{"formula": "Hf2NbNi6Ga3", "sg": "Immm, orthorhombic", "xc": "DFT-PBEsol", "remark": "doubtful: the cell and its end members may not have kept one structure", "mixing energy relative to NbNi2Ga and HfNi2Ga in the Fm-3m structure [meV atom⁻¹]": -4.985}